According to r2SCAN, monoclinic Cs<sub>2</sub>S<sub>2</sub>O<sub>7</sub> (cesium pyrosulfate) (C2) has a net moment of 0.00 μB/formula unit.
According to r2SCAN, CoNiAlSi (P21) has a magnetic moment of 0.00 μB per formula unit.
According to PBE0, KNaMnF4 (I4mm) has a total magnetic moment of 0.00 μB per formula unit.
At the r2SCAN+rVV10 level, trigonal InNiAsO<sub>6</sub> (P312) shows a net magnetic moment of 0.00 μB per formula unit.
At the HSE06 level, cubic NiCo<sub>3</sub>Fe<sub>12</sub> (Pm-3m) (remark: another spin order may be lower) shows a total magnetic moment per formula unit of 39.64 μB.
At the r2SCAN level, RbLu2OF5 (P3m1) shows a total magnetic moment of 0.00 μB per formula unit.
According to LDA, VFeNi4 (Cmmm) has a net magnetic moment of 0.00 μB per formula unit.
At the r2SCAN+rVV10 level, monoclinic Bi<sub>2</sub>Na<sub>6</sub>O (C2/m) shows a magnetic moment of 0.00 μB per formula unit.
At the r2SCAN+rVV10 level, rhombohedral BiBS<sub>3</sub> (R-3) shows a total spin moment of 0.00 μB per formula unit.
At the r2SCAN level, orthorhombic Pd<sub>2</sub>RhFe<sub>3</sub> (Cmmm) shows a magnetic moment per formula unit of 11.27 μB.
At the r2SCAN level, K2PtAs2 (Cmcm) shows a magnetic moment of 0.00 μB per formula unit.
At the r2SCAN level, orthorhombic AlLiSi<sub>2</sub>C<sub>3</sub> (Cmc2<sub>1</sub>) shows a net magnetic moment of 0.00 μB per formula unit.
At the r2SCAN level, monoclinic BaS<sub>2</sub>O<sub>7</sub> (barium pyrosulfate) (C2) shows a total spin moment of 0.00 μB per formula unit.
At the r2SCAN level, tetragonal Ru<sub>2</sub>YGe<sub>2</sub> (I4/mmm) shows a net magnetic moment of 0.00 μB per formula unit.
According to LDA, HfReSe3Te (P3m1) (remark: another spin order may be lower) has a net magnetic moment of 0.73 μB per formula unit.
At the r2SCAN level, orthorhombic Zn<sub>2</sub>Pd<sub>5</sub>P (Pbam) shows a net moment per formula unit of 0.00 μB.